## ZrTa2Ru4Ga in #12
DFT-PBEsol results
cell volume V (16 atoms): 244.0 Å³

## BaPoO3 in R-3c
DFT-HSE06 results
volume of the conventional unit cell (hexagonal axes): 505.5 Å³
number of atoms in the cell: 30

## MnCoCuGa in F-43m
DFT-r2SCAN results
cell volume: 201.0 Å³
number of formula units Z: 4

## Ag2HgI4 in I-4
DFT-PBE results
volume of the conventional unit cell (14 atoms): 560.6 Å³

## ScMnB3C in #55
DFT-PBE results
unit cell volume (Z = 4): 201.6 Å³

## Ba2AlGa3Te8 in #111
PET-OMAD-S (machine-learned potential) results
unit cell volume: 470.0 Å³
number of formula units Z: 1

## PrAuCd in #194
DFT-PBE results
unit-cell volume: 146.2 Å³
number of atoms in the cell: 6
volume per atom: 24.36 Å³

## Cu2NiAl in #225
DFT-PBEsol results
unit cell volume: 187.2 Å³
number of formula units Z: 4

## AuAgPdSn in #40
DFT-r2SCAN results
unit cell volume: 285.5 Å³
number of atoms in the cell: 16

## gallium(III) sulfide in #44
DFT-PBEsol results
unit-cell volume: 211.9 Å³
number of formula units Z: 2

## ZrPdAuTl in #216
DFT-HSE06 results
unit cell volume: 303.0 Å³
number of formula units Z: 4

## Ba2MnNbO6 in #139
DFT-r2SCAN results
cell volume V: 268.8 Å³
number of atoms in the cell: 20

## CsAgPbF6 in P312
r²SCAN+SOC results
unit-cell volume: 202.6 Å³
number of atoms in the cell: 9

## magnesium oxide
DFT-PBEsol results
unit-cell volume: 74.61 Å³
number of atoms in the cell: 8

## VCoSi in #62
DFT-PBEsol results
cell volume V (12 atoms): 140.0 Å³
volume per atom: 11.67 Å³

## chalcopyrite lithium thioindate in #122
PET-OMat-S+D3(BJ) (machine-learned potential) results
unit-cell volume: 354.2 Å³
number of atoms in the cell: 16

## Be6AsP3 in I41md
DFT-r2SCAN results
unit-cell volume: 1088 Å³
number of formula units Z: 8
volume per atom: 13.60 Å³

## rhombohedral LaGaO3 in R-3c
DFT-PBE results
conventional cell volume (hexagonal axes, 30 atoms): 365.7 Å³

## HfVGa in #129
DFT-r2SCAN results
unit-cell volume: 101.2 Å³
number of atoms in the cell: 6

## Ca2AuAg in #225
PET-OMAD-S (machine-learned potential) results
unit cell volume: 372.9 Å³
number of formula units Z: 4

## Sc2In in #194
DFT-r2SCAN results
volume of the conventional unit cell: 138.6 Å³
number of formula units Z: 2

## InGaAlP3 in #44
DFT-PBEsol results
cell volume: 261.9 Å³
number of formula units Z: 2
volume per atom: 21.83 Å³

## cobalt aluminide in #198
DFT-PBEsol results
volume of the conventional unit cell (Z = 4): 93.89 Å³
volume per atom: 11.74 Å³

## GdRh3 in #166
DFT-r2SCAN results
unit-cell volume (hexagonal axes, Z = 9): 621.7 Å³

## Hf3C2Sb in P63/mmc
DFT-PBEsol results
conventional cell volume (12 atoms): 183.6 Å³

## orthorhombic BaF2 in Pnma
PET-OMAD-S (machine-learned potential) results
volume of the unit cell: 211.0 Å³
number of atoms in the cell: 12

## Zn2Cd2SeS3 in #1
DFT-PBEsol results
unit cell volume: 174.4 Å³
number of formula units Z: 1

## Mn3SnC in R-3m
MACE-MPA-0 (machine-learned potential) results
remark: doubtful
volume of the unit cell (hexagonal axes): 186.2 Å³
number of formula units Z: 3

## ZrGe2SiO8 in Pmmm
DFT-PBE results
volume of the unit cell (Z = 1): 123.7 Å³

## K2HgGeSe4 in #121
HSEsol results
volume of the conventional unit cell: 432.3 Å³
number of formula units Z: 2
volume per atom: 27.02 Å³

## Rb2PdBr4Cl2 in #139
r²SCAN+rVV10 results
volume of the unit cell (Z = 2): 523.1 Å³

## Na4IrO4 in #87
SevenNet-0 (machine-learned potential) results
volume of the unit cell (18 atoms): 256.2 Å³